DFT results

C9H9N (P21/c) was studied in r2SCAN+rVV10, where its mean Bader charge (N) equals -1.30 e. Within r2SCAN+U, Bi1 Cr1 In2 O6 (R3) is found to have a mean Bader charge (Bi) of 1.93 e, a mean Bader charge (In) of 1.93 e, a mean Bader charge (Cr) of 1.88 e and a mean Bader charge (O) of -1.28 e. Pt1 Rh1 Ru1 Ta1 (Pmmm) was studied in r²SCAN, where its mean Bader charge (Ta) equals 1.63 e, its mean Bader charge (Ru) equals -0.27 e, its mean Bader charge (Rh) equals -0.44 e and its mean Bader charge (Pt) equals -0.93 e. La1 Sr2 Zn9 (R-3m) was studied in r²SCAN, where its mean Bader charge (Sr) equals 1.24 e, its mean Bader charge (La) equals 1.39 e and its mean Bader charge (Zn) equals -0.43 e. N4 Sr3 W1 (Pbca) was studied in r²SCAN, where its mean Bader charge (Sr) equals 1.50 e, its mean Bader charge (W) equals 2.25 e and its mean Bader charge (N) equals -1.69 e. La1 N3 Rh1 (Cmmm) was studied in r²SCAN, where its mean Bader charge (La) equals 1.85 e, its mean Bader charge (Rh) equals 0.55 e and its mean Bader charge (N) equals -0.80 e. Within r²SCAN, Cr4 Fe1 (C2/m) is found to have a mean Bader charge (Cr) of 0.12 e and a mean Bader charge (Fe) of -0.50 e. Within r²SCAN, Co1 In1 Ir1 Ti1 (F-43m) is found to have a mean Bader charge (Ti) of 1.49 e, a mean Bader charge (Co) of -0.22 e, a mean Bader charge (Ir) of -1.72 e and a mean Bader charge (In) of 0.45 e. Y2CdGe2 (P4/mbm) was studied in r²SCAN, where its mean Bader charge (Y) equals 1.59 e, its mean Bader charge (Cd) equals -0.44 e and its mean Bader charge (Ge) equals -1.37 e. Cu3 S8 Tl3 V2 (C2) was studied in r²SCAN, where its mean Bader charge (Tl) equals 0.70 e, its mean Bader charge (Cu) equals 0.52 e, its mean Bader charge (V) equals 1.54 e and its mean Bader charge (S) equals -0.84 e. Nd(NH2SO3)3·2H2O (P-1) was studied in r2SCAN+rVV10, where its mean Bader charge (Nd) equals 2.42 e, its mean Bader charge (N) equals -1.38 e, its mean Bader charge (H) equals 0.54 e, its mean Bader charge (S) equals 3.91 e and its mean Bader charge (O) equals -1.40 e. Au1 Mg5 Rh4 (P4/mmm) was studied in r²SCAN, where its mean Bader charge (Mg) equals 1.59 e, its mean Bader charge (Rh) equals -1.63 e and its mean Bader charge (Au) equals -1.42 e. Within r²SCAN, F1 La6 N5 (C2/m) is found to have a mean Bader charge (La) of 1.69 e, a mean Bader charge (N) of -1.85 e and a mean Bader charge (F) of -0.89 e. Within r²SCAN, Ba2Cu3GaSn4 (P-4m2) is found to have a mean Bader charge (Ba) of 1.23 e, a mean Bader charge (Cu) of -0.35 e, a mean Bader charge (Ga) of -0.15 e and a mean Bader charge (Sn) of -0.31 e. Within r²SCAN, YAgHfS4 (Imma) is found to have a mean Bader charge (Ag) of 0.50 e, a mean Bader charge (Y) of 2.03 e, a mean Bader charge (Hf) of 2.27 e and a mean Bader charge (S) of -1.20 e. Sc5RuRh4 (P4/mmm) was studied in r²SCAN, where its mean Bader charge (Sc) equals 1.55 e, its mean Bader charge (Ru) equals -1.59 e and its mean Bader charge (Rh) equals -1.54 e. Within r²SCAN, Hf4 N4 Zr1 (I4/m) is found to have a mean Bader charge (Hf) of 1.72 e, a mean Bader charge (Zr) of 1.19 e and a mean Bader charge (N) of -2.02 e. RbCr5Te8 (C2/m) was studied in r2SCAN+rVV10, where its mean Bader charge (Rb) equals 0.81 e, its mean Bader charge (Cr) equals 1.00 e and its mean Bader charge (Te) equals -0.73 e. Within r2SCAN+rVV10, Cs4 Hf3 Se14 (C2/c) is found to have a mean Bader charge (Cs) of 0.81 e, a mean Bader charge (Hf) of 2.02 e and a mean Bader charge (Se) of -0.66 e. Within r²SCAN, rock-salt CaS (Fm-3m) is found to have a mean Bader charge (Ca) of 1.52 e and a mean Bader charge (S) of -1.52 e. Within r²SCAN, Ge2 Mg1 Tm2 (P4/mbm) is found to have a mean Bader charge (Tm) of 1.43 e, a mean Bader charge (Mg) of 1.08 e and a mean Bader charge (Ge) of -1.96 e. Within r²SCAN, Ge1 O5 Pb1 Sr1 (C2/c) is found to have a mean Bader charge (Sr) of 1.67 e, a mean Bader charge (Pb) of 2.21 e, a mean Bader charge (Ge) of 2.42 e and a mean Bader charge (O) of -1.26 e. Within r²SCAN, Ac1 B4 Co4 Y1 (P4/mmm) is found to have a mean Bader charge (Y) of 1.79 e, a mean Bader charge (Ac) of 1.59 e, a mean Bader charge (Co) of -0.19 e and a mean Bader charge (B) of -0.65 e. G-phase Zr6Ni7Al16 was studied in r²SCAN, where its mean Bader charge (Zr) equals 1.13 e, its mean Bader charge (Ni) equals -3.05 e and its mean Bader charge (Al) equals 0.91 e. Within r²SCAN, Al1 Na3 O6 Sc2 (C2/m) is found to have a mean Bader charge (Na) of 0.86 e, a mean Bader charge (Sc) of 2.05 e, a mean Bader charge (Al) of 2.57 e and a mean Bader charge (O) of -1.54 e. Mg4 Mn1 Pt15 (P4/mmm) was studied in r²SCAN, where its mean Bader charge (Mg) equals 1.66 e, its mean Bader charge (Mn) equals 1.13 e and its mean Bader charge (Pt) equals -0.52 e. Within r²SCAN, YAlO3 (Imma) is found to have a mean Bader charge (Y) of 2.23 e, a mean Bader charge (Al) of 2.60 e and a mean Bader charge (O) of -1.61 e. Ge1 Li1 Nb1 Os1 (F-43m) was studied in r²SCAN, where its mean Bader charge (Li) equals 0.84 e, its mean Bader charge (Nb) equals 1.08 e, its mean Bader charge (Os) equals -1.56 e and its mean Bader charge (Ge) equals -0.36 e. Y4Pd2Ag (R-3m) was studied in r²SCAN, where its mean Bader charge (Y) equals 1.53 e, its mean Bader charge (Pd) equals -2.34 e and its mean Bader charge (Ag) equals -1.42 e. ordered Sn0.875Ge0.125O2 (Immm) was studied in r²SCAN, where its mean Bader charge (Sn) equals 2.63 e, its mean Bader charge (Ge) equals 2.54 e and its mean Bader charge (O) equals -1.31 e. La2 Rb3 S6 Sm1 (C2/m) was studied in r2SCAN+rVV10, where its mean Bader charge (Rb) equals 0.80 e, its mean Bader charge (La) equals 1.92 e, its mean Bader charge (Sm) equals 1.96 e and its mean Bader charge (S) equals -1.37 e. Ga4 Pt3 Y1 (P4/mmm) was studied in r²SCAN, where its mean Bader charge (Y) equals 1.88 e, its mean Bader charge (Pt) equals -1.47 e and its mean Bader charge (Ga) equals 0.63 e.